DFT results

CoPt<sub>2</sub>Pd<sub>2</sub> (space group #139) / HSE06 / net moment per formula unit: 3.44 μB
Pb<sub>2</sub>TiTaO<sub>6</sub> (space group #123) / r2SCAN (remark: another spin order may be lower) / net magnetic moment: 0.80 μB per formula unit
CrAlF<sub>6</sub> (space group #225) / HLE17 (remark: other calculations of this phase find no net moment) / total spin moment: 3.00 μB per formula unit
Mn<sub>3</sub>WO<sub>6</sub> (space group #148) / HSE06 (remark: not the ground state) / magnetic moment per formula unit: 15.0 μB
Li<sub>7</sub>BiO<sub>6</sub> (space group #146) / r2SCAN / magnetic moment: 0.00 μB/formula unit
KGdHfO4 (space group Pbcm) / r2SCAN (remark: the magnetic order is undecided) / magnetic moment: 0.00 μB per formula unit
TcMnRh<sub>2</sub> (space group #51) / PBEsol / total magnetic moment: 0.00 μB/formula unit
Zn2Be3Te5 (space group Cmc21) / r2SCAN / net magnetic moment: 0.00 μB per formula unit